| crystal | symmetry | case | theory | remark | result |
|---|---|---|---|---|---|
| BaSb3 | C2/m | electrons | HSE06 + spin-orbit coupling | - | (S²σ/τ)_max at T = 300 K 7.3 ×10¹⁰ W/(m K² s); (S²σ/τ)_max at T = 600 K 20 ×10¹⁰ W/(m K² s); (S²σ/τ)_max at T = 900 K 32 ×10¹⁰ W/(m K² s) |
| orthorhombic La2Rh4ZnIn5 | Cmmm | - | SG4 | doubtful | average DOS within approximately ±0.4 eV of the Fermi level 0.680 states/eV per atom |